{"compound": "alpha-PbO2-type GeO2", "system": "substitutional Tb impurity at the Ge site", "method": "r2SCAN with HSE06 band edges", "remark": "further charges may be stable", "number of unpaired electrons outside 4f shells in charge state 0": 1, "number of unpaired electrons outside 4f shells in charge state -1": 0.00}
{"compound": "SmOF", "space_group": "R-3m", "system": "V_Sm center", "method": "r2SCAN with HSE06 band edges", "number of unpaired electrons outside 4f shells in charge state +2": 1, "number of unpaired electrons outside 4f shells in charge state +1": 0.00, "number of unpaired electrons outside 4f shells in charge state 0": 1, "number of unpaired electrons outside 4f shells in charge state -1": 0.00, "number of unpaired electrons outside 4f shells in charge state -2": 1, "number of unpaired electrons outside 4f shells in charge state -3": 0.00}